Task: estimate the WC result for Ti4AlSiC2 [P-6m2].
Answer: DOS near EF (about ±0.4 eV) 0.397 states/eV per atom

Task: estimate the r²SCAN result for tetragonal BaCa2Zn [#123].
Answer: reflectivity for light of wavelength 450 nm 58 %, reflectivity for light of wavelength 550 nm 62 %, reflectivity for light of wavelength 633 nm 57 % and reflectivity for light of wavelength 650 nm 58 %